Calculated properties

According to r²SCAN, Sb2S3 (Fddd) has a unit cell volume (80 atoms) of 2190 Å³.

According to GGA-PBEsol, Zr4Ta2Si3C2 (C2, no. 5) has a unit cell volume of 363.7 Å³, a number of formula units Z of 2 and a volume per atom of 16.53 Å³.

At the HISS level, In2SbSe (P4/mmm, no. 123) shows a volume of the conventional unit cell (Z = 1) of 104.2 Å³.

At the GGA-PBE level, α-nickel sulphide (P6_3/mmc, no. 194) shows a unit cell volume (Z = 2) of 53.51 Å³.

According to MACE-MPA-0 (machine-learned potential), MoGaO4 (I4_1/a, no. 88) has a cell volume V of 246.6 Å³ and a number of formula units Z of 4.

At the LDA level, ordered Al0.5Ga0.5P (P-4m2, no. 115) shows a cell volume (4 atoms) of 79.47 Å³.

According to WC, ordered BaPdSe0.5S1.5 (Pm, no. 6) has a conventional cell volume (8 atoms) of 206.2 Å³.

According to PET-OMat-S (machine-learned potential), VCd3 (I4/mmm, no. 139) (remark: doubtful: it relaxed to a cell whose proportions differ from the given one's by over 8%) has a unit cell volume (8 atoms) of 162.2 Å³.

At the r²SCAN level, Cd2SiO4 (I4/mmm) shows a unit-cell volume of 146.0 Å³, a number of atoms in the cell of 14 and a volume per atom of 10.43 Å³.

According to GGA-PBEsol, CaPd2Ga2 (I4/mmm, no. 139) has a unit cell volume (Z = 2) of 182.1 Å³.

At the HSE level, Ti4MoCu3 (P4/mmm) (remark: doubtful) shows a conventional cell volume of 120.3 Å³ and a number of atoms in the cell of 8.

At the r²SCAN+rVV10 level, Cs3Ni2O4 (Cmcm, no. 63) shows a volume of the conventional unit cell of 689.4 Å³, a number of formula units Z of 4 and a volume per atom of 19.15 Å³.

According to GGA-PBE, InGaO3 (R3c) has a volume of the conventional unit cell (hexagonal axes, 30 atoms) of 348.6 Å³.

At the r²SCAN+rVV10 level, In2SnTe (Cmcm) shows a unit-cell volume (16 atoms) of 463.8 Å³ and a volume per atom of 28.99 Å³.

At the SevenNet-0 (machine-learned potential) level, VW3 (Immm, no. 71) shows a cell volume V (Z = 2) of 124.7 Å³ and a volume per atom of 15.59 Å³.

At the r²SCAN level, ordered HgSe0.8Te0.2 (R3m, no. 160) shows a cell volume V (hexagonal axes, 30 atoms) of 921.4 Å³.

At the r²SCAN+rVV10 level, Na4Si3B3O12Br (P-43n, no. 218) shows a volume of the conventional unit cell (46 atoms) of 579.6 Å³.

At the rVV10 level, Mn5Ga2Al (I4/mmm, no. 139) (remark: not the ground state) shows a unit cell volume (Z = 2) of 205.4 Å³.

According to PET-OMat-S (machine-learned potential), YAl3N4 (P3m1) has a unit-cell volume (8 atoms) of 99.03 Å³ and a volume per atom of 12.38 Å³.

At the HSE level, GaNbO4 (gallium orthoniobate) (I-4, no. 82) shows a unit-cell volume of 297.5 Å³, a number of formula units Z of 2 and a volume per atom of 24.79 Å³.

At the r²SCAN+SOC level, Mo3Pt2Cu3 (P-4m2, no. 115) shows a cell volume (8 atoms) of 112.6 Å³.

At the SevenNet-l3i5 (machine-learned potential) level, Sn2GeSi (R3m, no. 160) shows a volume of the unit cell (hexagonal axes) of 337.6 Å³ and a number of formula units Z of 3.

At the PET-OMat-S (machine-learned potential) level, K2AuScCl6 (Fm-3m, no. 225) shows a unit cell volume of 1136 Å³ and a number of formula units Z of 4.

According to r²SCAN, ZrTi2Ni (Cmcm) has a conventional cell volume of 270.9 Å³ and a number of formula units Z of 4.

According to revTPSS, cubic perovskite calcium hafnium oxide (Pm-3m, no. 221) has a conventional cell volume of 68.21 Å³, a number of formula units Z of 1 and a volume per atom of 13.64 Å³.

At the GGA-PBEsol level, NiAs-type baria shows a volume of the conventional unit cell of 80.60 Å³ and a number of formula units Z of 2.

According to MACE-MPA-0 (machine-learned potential), Mo5WH6 (P-62m, no. 189) has a cell volume (Z = 1) of 104.8 Å³ and a volume per atom of 8.737 Å³.

According to PBE+U, KGdMo2O8 (P-1) has a volume of the unit cell (24 atoms) of 363.1 Å³ and a volume per atom of 15.13 Å³.

According to r²SCAN, CsK2Ag3C6 (C2/m, no. 12) has a volume of the conventional unit cell of 633.4 Å³ and a number of atoms in the cell of 24.

At the r²SCAN level, KTi(CN2)2 (R-3m, no. 166) shows a unit cell volume (hexagonal axes) of 312.2 Å³, a number of formula units Z of 3 and a volume per atom of 13.01 Å³.

According to r²SCAN-L, Au2PdCuIn2 (P-4m2) has a unit-cell volume of 123.3 Å³, a number of atoms in the cell of 6 and a volume per atom of 20.54 Å³.

At the r²SCAN level, Dy2Cu2Sn (P4/mbm, no. 127) shows a volume of the unit cell (10 atoms) of 206.5 Å³.